Simulation summary

Compound & Symmetry & Theory & Result \\
\hline
trigonal Cu$_2$ZrAs$_2$ & P-3m1 & SG4 & unit cell volume (Z = 1) 83.43 Å³ \\
triclinic Li$_2$MgSc$_4$Ge$_2$Si$_6$O$_{24}$ & P-1 & r²SCAN & unit cell volume (39 atoms) 469.2 Å³ \\
tetragonal Ba$_2$SrFe$_2$O$_6$ & I4/mmm & r2SCAN+U & unit cell volume (22 atoms) 327.8 Å³ \\
tetragonal Rb$_2$Mg$_2$H$_4$ClF & I4/mmm & r2SCAN+D4 & unit cell volume (Z = 2) 319.2 Å³ \\
trigonal Mg$_3$Zn$_3$Te$_5$Se & P31m & PET-OMat-S+D3(BJ) (machine-learned potential) & unit cell volume 354.1 Å³; number of formula units Z 1 \\
Janus PtSSe & P3m1 & PBE+D3(BJ) & unit cell volume (Z = 1) 55.19 Å³ \\
tetragonal ZrPd$_2$ & I4/mmm & PET-OMAD-S (machine-learned potential) & unit cell volume (6 atoms) 100.5 Å³; volume per atom 16.74 Å³ \\
monoclinic Mg$_2$La$_2$Ag$_3$AuAl$_2$ & C2 & r2SCAN+SOC & unit cell volume 448.0 Å³; number of atoms in the cell 20; volume per atom 22.40 Å³ \\
orthorhombic CaAuGe & Pnma & r²SCAN & unit cell volume 756.4 Å³; number of atoms in the cell 36 \\
triclinic Sc$_4$Ta$_2$B$_3$C & P1 & PET-OMat-S (machine-learned potential) & unit cell volume (10 atoms) 159.6 Å³; volume per atom 15.96 Å³ \\
tetragonal MoZrTi$_2$O$_8$ & P422 & r²SCAN & unit cell volume 122.3 Å³; number of formula units Z 1; volume per atom 10.19 Å³ \\
Hf3N4 & Fd-3m & WC & unit cell volume (56 atoms) 734.3 Å³; volume per atom 13.11 Å³ \\
EuAuGa3 & I4mm & r²SCAN & unit cell volume (Z = 2) 203.9 Å³; volume per atom 20.39 Å³ \\
tetragonal Fe$_4$IrPdSi$_2$ & P-4m2 & r²SCAN & unit cell volume 98.98 Å³; number of atoms in the cell 8 \\
InGaN2 & Cm & GGA-PBE & unit cell volume 331.3 Å³; number of formula units Z 6; volume per atom 13.81 Å³ \\
B2 ScRu & Pm-3m & vdW-DF3-opt2 & unit cell volume (Z = 1) 32.20 Å³; volume per atom 16.10 Å³ \\
Ba7Ta6O21 & R-3m & r2SCAN+rVV10 & unit cell volume (hexagonal axes, 204 atoms) 2860 Å³ \\
orthorhombic Tb$_2$Cr$_4$Si$_5$ & Ibam & GGA-PBE & unit cell volume 654.7 Å³; number of atoms in the cell 44 \\
N2 Ra1 Ti1 & P4/nmm & r²SCAN & unit cell volume 134.9 Å³; number of atoms in the cell 8; volume per atom 16.86 Å³ \\
tetragonal AlNbO$_4$ & P-4m2 & GGA-PBE & unit cell volume (Z = 1) 60.31 Å³ \\
monoclinic PtI$_3$Cl & Cc & r2SCAN+rVV10 & unit cell volume (20 atoms) 666.0 Å³; volume per atom 33.30 Å³ \\
CsCl-type NH$_4$Cl & P-43m & r²SCAN & unit cell volume (Z = 1) 56.10 Å³ \\
hexagonal SrZn$_2$ & P6/mmm & GGA-PBEsol & unit cell volume 72.18 Å³; number of atoms in the cell 3 \\
trigonal MgBr$_2$ & P-3m1 & RPBE & unit cell volume (3 atoms) 106.1 Å³; volume per atom 35.35 Å³ \\